First-principles data

| Formula | Symmetry | Theory | Remark | Result |
|---|---|---|---|---|
| ordered Ba₀.₂Ca₀.₈Ag | P4/mmm | DFT-r2SCAN | - | energy above hull 39 meV/atom; cohesive energy 2.73 eV/atom; states at Fermi level 0.72 per eV per atom; unenhanced Sommerfeld coefficient 3.40 mJ/(mol K²); density 5.22 g/cm³ |
| Zr₄CoAu | P4/mmm | DFT-r2SCAN | - | energy above hull 31 meV/atom; cohesive energy 5.48 eV/atom; states at Fermi level 0.49 per eV per atom; unenhanced Sommerfeld coefficient 6.90 mJ/(mol K²); density 8.64 g/cm³; formation energy with spin-orbit coupling -0.334 eV/atom |
| Pt₂In₂Ga | Immm | DFT-r2SCAN | - | energy above hull 95 meV/atom; cohesive energy 4.35 eV/atom; states at Fermi level 0.27 per eV per atom; unenhanced Sommerfeld coefficient 3.20 mJ/(mol K²); density 12.27 g/cm³; formation energy with spin-orbit coupling -0.527 eV/atom |
| Sr₃Ir₂Zn₃ | Cmcm | DFT-r2SCAN | - | energy above hull 8 meV/atom; cohesive energy 3.36 eV/atom; states at Fermi level 0.31 per eV per atom; unenhanced Sommerfeld coefficient 5.84 mJ/(mol K²); density 7.24 g/cm³; formation energy with spin-orbit coupling -0.337 eV/atom |
| Rb₄PdO₄ | C2/m | DFT-r2SCAN | - | energy above hull 21 meV/atom; cohesive energy 3.15 eV/atom; states at Fermi level 0.28 per eV per atom; unenhanced Sommerfeld coefficient 5.85 mJ/(mol K²); density 4.51 g/cm³ |
| Mg₅AuIn₄ | P4/mmm | DFT-r2SCAN | - | energy above hull 11 meV/atom; cohesive energy 2.39 eV/atom; states at Fermi level 0.38 per eV per atom; unenhanced Sommerfeld coefficient 8.9 mJ/(mol K²); density 5.94 g/cm³; formation energy with spin-orbit coupling -0.235 eV/atom |
| LiCu₂Al | P4/mmm | DFT-r2SCAN | - | energy above hull 19 meV/atom; cohesive energy 3.43 eV/atom; states at Fermi level 0.26 per eV per atom; unenhanced Sommerfeld coefficient 2.40 mJ/(mol K²); density 5.38 g/cm³ |
| Sc₂Ir₂Al | Immm | DFT-r2SCAN | - | energy above hull 54 meV/atom; cohesive energy 6.21 eV/atom; states at Fermi level 0.40 per eV per atom; unenhanced Sommerfeld coefficient 4.75 mJ/(mol K²); density 9.41 g/cm³; formation energy with spin-orbit coupling -1.021 eV/atom |
| V3Ni2Ir3 | Immm | DFT-r2SCAN | - | energy above hull 70 meV/atom; cohesive energy 5.99 eV/atom; states at Fermi level 0.85 per eV per atom; unenhanced Sommerfeld coefficient 16.00 mJ/(mol K²); density 13.64 g/cm³; formation energy with spin-orbit coupling -0.400 eV/atom |
| Ta2Ni3Ru3 | Pmmm | DFT-r2SCAN | - | energy above hull 10 meV/atom; cohesive energy 6.39 eV/atom; states at Fermi level 0.68 per eV per atom; unenhanced Sommerfeld coefficient 12.80 mJ/(mol K²); density 13.13 g/cm³; formation energy with spin-orbit coupling -0.301 eV/atom |
| Y₅RuSi₂ | Pbam | DFT-r2SCAN | - | energy above hull 32 meV/atom; cohesive energy 5.14 eV/atom; states at Fermi level 0.71 per eV per atom; unenhanced Sommerfeld coefficient 13.44 mJ/(mol K²); density 5.07 g/cm³ |
| Zr₃Co₂PdAl₃ | P6̄2m | DFT-r2SCAN | - | energy above hull 2 meV/atom; cohesive energy 5.22 eV/atom; states at Fermi level 0.52 per eV per atom; unenhanced Sommerfeld coefficient 11.16 mJ/(mol K²); density 6.48 g/cm³ |
| In₂SnGeTe₄ | P2/m | r²SCAN+rVV10 | - | energy above hull 80 meV/atom; cohesive energy 3.11 eV/atom; states at Fermi level 0.42 per eV per atom; unenhanced Sommerfeld coefficient 7.84 mJ/(mol K²); density 6.60 g/cm³; formation energy with spin-orbit coupling -0.246 eV/atom |
| TiTaPd₄ | P4/mmm | DFT-r2SCAN | - | energy above hull 13 meV/atom; cohesive energy 5.39 eV/atom; states at Fermi level 0.33 per eV per atom; unenhanced Sommerfeld coefficient 4.68 mJ/(mol K²); density 11.66 g/cm³; formation energy with spin-orbit coupling -0.551 eV/atom |
| Y2Mo3Si4 | P21/c | DFT-r2SCAN | - | energy above hull 7 meV/atom; cohesive energy 5.55 eV/atom; states at Fermi level 0.32 per eV per atom; unenhanced Sommerfeld coefficient 6.84 mJ/(mol K²); density 6.36 g/cm³ |
| LaHoPdTe₃ | P2₁/m | r²SCAN+rVV10 | 4f levels left out | energy above hull 0.0 meV/atom; states at Fermi level 0.04 per eV per atom; unenhanced Sommerfeld coefficient 0.48 mJ/(mol K²); density 7.61 g/cm³; formation energy with spin-orbit coupling -1.500 eV/atom |
| ZrRh₄Zn₂Sn | P4/mmm | DFT-r2SCAN | - | energy above hull 0.0 meV/atom; cohesive energy 4.92 eV/atom; states at Fermi level 0.19 per eV per atom; unenhanced Sommerfeld coefficient 3.60 mJ/(mol K²); density 10.33 g/cm³; formation energy with spin-orbit coupling -0.708 eV/atom |
| NbRu₆Al₅ | Immm | DFT-r2SCAN | - | energy above hull 0.0 meV/atom; cohesive energy 5.91 eV/atom; states at Fermi level 0.65 per eV per atom; unenhanced Sommerfeld coefficient 18.4 mJ/(mol K²); density 8.43 g/cm³ |
| Cu2Zn7Ga2 | C2/m | DFT-r2SCAN | - | energy above hull 72 meV/atom; cohesive energy 2.15 eV/atom; states at Fermi level 0.26 per eV per atom; unenhanced Sommerfeld coefficient 6.6 mJ/(mol K²); density 7.64 g/cm³ |
| Ba₂RhPtGa | P4/nmm | DFT-r2SCAN | - | energy above hull 36 meV/atom; cohesive energy 4.34 eV/atom; states at Fermi level 0.49 per eV per atom; unenhanced Sommerfeld coefficient 5.80 mJ/(mol K²); density 7.24 g/cm³; formation energy with spin-orbit coupling -0.696 eV/atom |
| Y2Rh3Sn5 | Cmc21 | DFT-r2SCAN | - | energy above hull 0.0 meV/atom; cohesive energy 4.84 eV/atom; states at Fermi level 0.40 per eV per atom; unenhanced Sommerfeld coefficient 9.4 mJ/(mol K²); density 8.53 g/cm³; formation energy with spin-orbit coupling -0.752 eV/atom |
| CaYCo₄ | F4̄3m | DFT-r2SCAN | - | energy above hull 141 meV/atom; cohesive energy 4.14 eV/atom; states at Fermi level 1.23 per eV per atom; unenhanced Sommerfeld coefficient 17.40 mJ/(mol K²); density 6.52 g/cm³ |
| TcOCl₂ | C2/m | r²SCAN+rVV10 | - | energy above hull 68 meV/atom; cohesive energy 4.26 eV/atom; states at Fermi level 0.39 per eV per atom; unenhanced Sommerfeld coefficient 3.68 mJ/(mol K²); density 4.14 g/cm³ |
| CaCuP | P6₃/mmc | DFT-r2SCAN | - | energy above hull 0.0 meV/atom; cohesive energy 4.12 eV/atom; states at Fermi level 0.04 per eV per atom; unenhanced Sommerfeld coefficient 0.27 mJ/(mol K²); density 4.07 g/cm³ |